Computed values

Q: What does PET-OMat-S (machine-learned potential) give for ordered Sc0.8Al0.1In0.1N (#83)?
A: The cell volume (20 atoms) is 228.6 Å³ and the volume per atom is 11.43 Å³.

Task: estimate the r²SCAN result for MgLa2 (#139).
Answer: cell volume V (6 atoms) 203.5 Å³

Task: estimate the rVV10 result for V4I3Br5 (#8) (remark: not the ground state).
Answer: unit-cell volume 683.7 Å³, number of formula units Z 2 and volume per atom 28.49 Å³

Task: estimate the r²SCAN result for Pt2CaSi2 (#139).
Answer: volume of the unit cell (Z = 2) 174.3 Å³ and volume per atom 17.43 Å³

Q: What does r2SCAN+rVV10 give for α-AlF3 (R-3c)?
A: The volume of the conventional unit cell (hexagonal axes, Z = 6) is 249.4 Å³.

Q: What does MACE-MPA-0 (machine-learned potential) give for dicobalt boride (#139)?
A: The unit cell volume is 56.74 Å³ and the number of atoms in the cell is 6.

Task: estimate the r²SCAN result for Nb5Al (Cmmm).
Answer: unit cell volume (Z = 2) 211.8 Å³

Q: What does r²SCAN give for ErNaO2 (#141)?
A: The cell volume V is 211.6 Å³, the number of atoms in the cell is 16 and the volume per atom is 13.22 Å³.

Q: What does r²SCAN give for WC-type TaC (P-6m2)?
A: The unit-cell volume (Z = 1) is 23.12 Å³.

Task: estimate the r²SCAN result for RuMo2B2 (#127).
Answer: unit cell volume 110.7 Å³ and number of formula units Z 2

Task: estimate the GGA-PBEsol result for Al2IrPt (#225).
Answer: cell volume 222.4 Å³ and number of atoms in the cell 16

Q: What does r2SCAN+U give for VMoF6 (R3)?
A: The unit-cell volume (hexagonal axes, Z = 6) is 631.2 Å³.

Q: What does RPBE give for Fe3Si (Fm-3m)?
A: The conventional cell volume (Z = 4) is 180.2 Å³.

Task: estimate the GGA-PBE result for CoIrTbP2 (#154).
Answer: cell volume 247.5 Å³ and number of formula units Z 3

Q: What does PET-OMat-S (machine-learned potential) give for ZrHf3Li2N6 (#8)?
A: The unit cell volume is 280.8 Å³ and the number of formula units Z is 2.

Task: estimate the GGA-PBEsol result for Ni4EuSb2 (#166).
Answer: cell volume V (hexagonal axes) 353.6 Å³ and number of atoms in the cell 21

Q: What does HSE06 give for PbSrP (#129)?
A: The unit-cell volume is 180.3 Å³ and the number of atoms in the cell is 6.

Q: What does r²SCAN give for SnCdRb2Te4 (#121)?
A: The volume of the conventional unit cell is 598.1 Å³, the number of formula units Z is 2 and the volume per atom is 37.38 Å³.

Q: What does GGA-PBEsol give for LuHf2NbO8 (I-4)?
A: The unit cell volume is 270.2 Å³ and the number of atoms in the cell is 24.

Task: estimate the GGA-PBEsol result for OsZr2Si2 (#12).
Answer: volume of the unit cell (Z = 4) 334.8 Å³

Task: estimate the GGA-PBEsol result for AlGa5Sb6 (#156).
Answer: unit-cell volume (12 atoms) 343.7 Å³

Task: estimate the MACE-MPA-0 (machine-learned potential) result for ordered Ba0.5Sr0.5HfO3 (#65).
Answer: unit cell volume 289.9 Å³ and number of atoms in the cell 20

Q: What does GGA-PBEsol give for AuReTaTi (#129)?
A: The unit-cell volume (Z = 2) is 127.9 Å³ and the volume per atom is 15.99 Å³.

Task: estimate the GGA-PBEsol result for ZnAg2Se4 (#88).
Answer: unit cell volume 585.4 Å³, number of atoms in the cell 28 and volume per atom 20.91 Å³

Q: What does r²SCAN give for La8C8Cl5 (#14)?
A: The volume of the conventional unit cell is 898.8 Å³ and the number of formula units Z is 2.

Task: estimate the GGA-PBEsol result for CdLi2SiSe2STe (#8).
Answer: cell volume (Z = 2) 382.6 Å³ and volume per atom 23.91 Å³

Q: What does PET-OMAD-S (machine-learned potential) give for PtSn2HfS8 (#12)?
A: The volume of the conventional unit cell (Z = 2) is 527.9 Å³.

Task: estimate the LDA result for SnPb2Se3 (#44).
Answer: cell volume (Z = 2) 319.2 Å³ and volume per atom 26.60 Å³

Q: What does EAM (force field) give for Co3Fe4 (#139)?
A: The cell volume V is 159.8 Å³, the number of atoms in the cell is 14 and the volume per atom is 11.42 Å³.

Task: estimate the r²SCAN result for Al3AsTe2 (#12).
Answer: unit-cell volume (12 atoms) 270.5 Å³

Q: What does GGA-PBE give for CrMgN2 (#122)?
A: The cell volume V is 189.0 Å³ and the number of atoms in the cell is 16.

Task: estimate the GGA-PBEsol result for Mg2Hg2S3Se (R3m).
Answer: unit cell volume (hexagonal axes) 596.8 Å³ and number of formula units Z 3